DFT results

Mg₄HgS₅ [R3m]
functional: r²SCAN
unit-cell volume (hexagonal axes): 700.2 Å³
number of atoms in the cell: 30
volume per atom: 23.34 Å³

Tm2Ru2O7 [Fd-3m]
functional: r²SCAN
unit-cell volume: 1015 Å³
number of formula units Z: 8

Hf₅C₄N [Immm]
functional: r²SCAN
unit-cell volume: 246.6 Å³
number of formula units Z: 2
volume per atom: 12.33 Å³

HfTi₅W₂Zn₄ [I4/mmm]
functional: PET-OMat-S (machine-learned potential)
unit-cell volume: 391.6 Å³
number of atoms in the cell: 24

Cd₃F₂Br₂Cl₂ [Fmmm]
functional: revPBE+D3
unit-cell volume: 1074 Å³
number of atoms in the cell: 36
volume per atom: 29.83 Å³

La₆BiAsO₁₂ [R3̄]
functional: r²SCAN
unit-cell volume (hexagonal axes): 1041 Å³
number of atoms in the cell: 60

Ba₃Pb₂(BO₃)₃Br [C222₁]
functional: r²SCAN
unit-cell volume (Z = 4): 1219 Å³
volume per atom: 16.93 Å³

In₅PSb₄ [I4̄]
functional: LDA
unit-cell volume (20 atoms): 624.1 Å³